Computed values

Within r2SCAN, Sr₃ZnAl₄ intermetallic (space group P6₃mc, #186) is found to have a volume of the unit cell of 416.8 Å³ and a number of formula units Z of 2.
Ag4InBi3Sb4 (space group Pm) was studied in OFR2 (remark: doubtful: it relaxed to a cell whose proportions differ from the given one's by over 8%), where its volume of the unit cell (Z = 1) equals 302.9 Å³ and its volume per atom equals 25.25 Å³.
Within PBEsol, the yttrium scandium gallium nitride YScGa₆N₈ (space group C2/m, #12) is found to have a volume of the unit cell (Z = 2) of 334.4 Å³ and a volume per atom of 10.45 Å³.
the lithium manganese chromium fluoride LiMnCrF₆ (space group Immm, #71) was studied in PBE, where its volume of the unit cell equals 265.1 Å³, its number of atoms in the cell equals 18 and its volume per atom equals 14.73 Å³.
Within r2SCANh, AgBS₂ (space group I4̄2d, #122) is found to have a volume of the unit cell (16 atoms) of 256.9 Å³.
Within r2SCAN, B4PAs2Sb (space group Pmm2) is found to have a volume of the unit cell (Z = 1) of 113.4 Å³ and a volume per atom of 14.18 Å³.
Within PET-OMAD-S (machine-learned potential), In4GaP3As2 (space group Imm2) is found to have a volume of the unit cell of 506.0 Å³, a number of formula units Z of 2 and a volume per atom of 25.30 Å³.
Within r2SCAN+D3(BJ), AsI₃ (arsenic triiodide) (space group R3̄, #148) is found to have a volume of the unit cell (hexagonal axes) of 925.7 Å³ and a number of atoms in the cell of 24.